Calculated properties

r²SCAN run on Bi2MgO5 [Pbca] finished: electron density-of-states effective mass = 0.45 mₑ, conduction-band effective DOS at 300 K = 7.5e+18 cm⁻³, spacing of the two lowest CBs = 0.27 eV, mh = 6.9 mₑ, valence-band density-of-states effective mass = 7.7 mₑ, NV (300 K) = 5.4e+20 cm⁻³
PBEsol run on Hf1 Mo4 Ta1 [Cmmm, #65] finished: lowest optical phonon frequency at Γ (imaginary shown as negative) = 140.8 cm⁻¹, λ = 0.222, electron MFP at 300 K = 17.29 nm
HSE06 run on Ag1 Bi1 Pb1 Se3 [Imm2, #44] (remark: without spin-orbit coupling) finished: computed energy band gap = 0.2 eV; vs measured: Ag1 Bi1 Pb1 Se3 (cubic, Fm-3m): band gap = 0.48 eV
r²SCAN run on Au1 Pd7 Te2 [I4/mmm, #139] finished: bare intraband plasma frequency ħω_p = 4.38 eV, lowest unscreened intraband plasma energy over electric-field directions = 3.86 eV, lowest plasmon energy = 22.01 eV, plasmonic quality factor −ε1/ε2 at 633 nm = 0.22, solar-weighted absorptance of an optically thick sample = 37 %, T_lum (film thickness 10 nm) = 24 %
r²SCAN run on half-Heusler ScPtSb (110) finished: γ_surf = 1.4 J/m²
r2SCAN with HSE06 band edges run on 4H-SiC, point defect Pt_i, in the growth that favours it most (remark: further charges may be stable) finished: defect formation energy at the valence band maximum (q = +4) = 8.29 eV, defect formation energy at the valence band maximum (q = +3) = 8.33 eV, defect formation energy at the valence band maximum (q = +2) = 7.33 eV, defect formation energy at the valence band maximum (q = +1) = 8.16 eV, defect formation energy at the valence band maximum (q = 0) = 9.70 eV
r2SCAN+rVV10 run on Ni1 S1 Te1 [P3m1, #156] finished: average volume per atom = 19 Å3/atom
r2SCAN+rVV10 run on RbAgMoS4 [I-4], (100) surface finished: γ_surf = 0.2 J/m²
LDA run on Al2 As1 Cu1 Te2 [I-4m2, #119] finished: lowest optical phonon frequency at Γ (imaginary shown as negative) = 54.81 cm⁻¹
r2SCAN with HSE06 band edges run on Ag1 Au1 O2 [P21/c, #14], point defect Ag_Au (remark: further charges may be stable) finished: no. of unpaired e⁻ (charge 0) = 0.00, no. of unpaired e⁻ (charge -1) = 1
AM05 run on Se1 Te1 (001) [P212121, #19], 16.8 Å film (remark: doubtful: it includes the strain energy of another functional's geometry) finished: γ_surf = 0.1 J/m²
HSE06 run on Ag1 K1 La2 S4 [Cmcm, #63] finished: computed min. direct gap = 2.42 eV, computed energy gap including spin-orbit interaction = 2.34 eV